Computed values

- YPtZn₂Al (space group Imm2, No. 44): r2SCAN elastic modulus c11 114 GPa, elastic modulus c12 82.1 GPa, elastic modulus c13 100 GPa, elastic modulus c22 131 GPa, elastic modulus c23 89.6 GPa, elastic modulus c33 144 GPa
- W₃Mo₃B₄ (space group Amm2, No. 38): r2SCAN elastic modulus c44 200 GPa, elastic modulus c55 215 GPa, elastic modulus c66 213 GPa
- Cu₂HgSiSe₂S₂ (space group Fmm2, No. 42): r2SCAN elastic modulus c44 34.6 GPa, elastic modulus c55 35.3 GPa, elastic modulus c66 17.4 GPa
- InAsO4·H2O (space group P-1): r2SCAN elastic modulus c24 4.1 GPa, elastic modulus c25 -1.7 GPa, elastic modulus c26 5.9 GPa, elastic modulus c34 -9.7 GPa, elastic modulus c35 -2.4 GPa, elastic modulus c36 -5.1 GPa
- Y2PtCuAl4 (space group Amm2): r2SCAN elastic modulus c11 163 GPa, elastic modulus c12 95.8 GPa, elastic modulus c13 37.7 GPa, elastic modulus c22 197 GPa, elastic modulus c23 69.0 GPa, elastic modulus c33 155 GPa
- Cr₂ZrTaO₈ (space group Cmmm, No. 65): r²SCAN+U elastic modulus c11 501 GPa, elastic modulus c12 24.8 GPa, elastic modulus c13 118 GPa, elastic modulus c22 437 GPa, elastic modulus c23 174 GPa, elastic modulus c33 498 GPa
- LiLaGe₂ (space group Pnma, No. 62): r2SCAN elastic modulus c44 54.2 GPa, elastic modulus c55 38.5 GPa, elastic modulus c66 61.9 GPa
- GaAl₂N₃ (space group Cc, No. 9): r2SCAN elastic modulus c46 -53.0 GPa
- La2CoZnSb (space group P4/mmm): r²SCAN+rVV10 elastic modulus c11 108 GPa, elastic modulus c12 49.4 GPa, elastic modulus c13 33.2 GPa, elastic modulus c33 177 GPa, elastic modulus c44 30.7 GPa, elastic modulus c66 33.5 GPa
- Cs₂TeSe₄ (space group C2/m, No. 12): r²SCAN+rVV10 elastic modulus c11 32.4 GPa, elastic modulus c12 18.3 GPa, elastic modulus c13 11.7 GPa, elastic modulus c22 30.7 GPa, elastic modulus c23 12.5 GPa, elastic modulus c33 31.4 GPa
- KSr₂TaO₅ (space group Immm, No. 71): r2SCAN elastic modulus c11 235 GPa, elastic modulus c12 35.5 GPa, elastic modulus c13 70.4 GPa, elastic modulus c22 158 GPa, elastic modulus c23 72.0 GPa, elastic modulus c33 227 GPa
- alpha-NaFeO₂: r²SCAN+U elastic modulus c11 278 GPa, elastic modulus c12 90.5 GPa, elastic modulus c13 55.2 GPa, elastic modulus c33 212 GPa, elastic modulus c44 65.0 GPa, elastic modulus c14 3.8 GPa
- AgW(PO₄)₂ (space group C2/m, No. 12): r²SCAN+U elastic modulus c11 103 GPa, elastic modulus c12 53.2 GPa, elastic modulus c13 28.1 GPa, elastic modulus c22 196 GPa, elastic modulus c23 29.3 GPa, elastic modulus c33 46.5 GPa
- CuCr(PO₄)₂ (space group P2₁/m, No. 11): r²SCAN+U elastic modulus c44 67.5 GPa, elastic modulus c55 59.8 GPa, elastic modulus c66 49.0 GPa, elastic modulus c15 5.5 GPa, elastic modulus c25 7.0 GPa, elastic modulus c35 4.1 GPa
- FeCoP4 (space group P2/m): r2SCAN elastic modulus c44 108 GPa, elastic modulus c55 191 GPa, elastic modulus c66 193 GPa, elastic modulus c15 -3.4 GPa, elastic modulus c25 -4.2 GPa, elastic modulus c35 -1.2 GPa
- SrCF (space group C2/m, No. 12): r2SCAN elastic modulus c11 99.1 GPa, elastic modulus c12 38.3 GPa, elastic modulus c13 49.0 GPa, elastic modulus c22 94.7 GPa, elastic modulus c23 32.1 GPa, elastic modulus c33 91.2 GPa
- orthorhombic PbBr₂: r²SCAN+rVV10 elastic modulus c44 13.2 GPa, elastic modulus c55 3.3 GPa, elastic modulus c66 23.6 GPa
- P₄S₁₀ (space group P1̄, No. 2): r²SCAN+rVV10 elastic modulus c45 -0.6 GPa, elastic modulus c46 -1.0 GPa, elastic modulus c56 1.0 GPa
- TbOsGa3 (space group Pm-3m): r2SCAN elastic modulus c11 200 GPa, elastic modulus c12 99.3 GPa, elastic modulus c44 89.1 GPa
- Zr₂SiAsSe₂ (space group P4̄m2, No. 115): r²SCAN+rVV10 elastic modulus c11 183 GPa, elastic modulus c12 89.4 GPa, elastic modulus c13 78.9 GPa, elastic modulus c33 133 GPa, elastic modulus c44 73.5 GPa, elastic modulus c66 88.5 GPa
- Ga₄SnS₇ (space group Pc, No. 7): r2SCAN elastic modulus c44 19.8 GPa, elastic modulus c55 12.9 GPa, elastic modulus c66 16.6 GPa, elastic modulus c15 -0.1 GPa, elastic modulus c25 -0.9 GPa, elastic modulus c35 -5.1 GPa
- HfTi₃N₂ (space group Amm2, No. 38): r2SCAN elastic modulus c11 438 GPa, elastic modulus c12 103 GPa, elastic modulus c13 114 GPa, elastic modulus c22 388 GPa, elastic modulus c23 108 GPa, elastic modulus c33 413 GPa
- Sr₃Ga₂As₄ (space group C2/m, No. 12): r²SCAN+rVV10 (remark: elastically unstable) elastic modulus c46 10.5 GPa
- marcasite FeTe2 (space group Pnnm): r2SCAN elastic modulus c44 59.8 GPa, elastic modulus c55 83.3 GPa, elastic modulus c66 98.9 GPa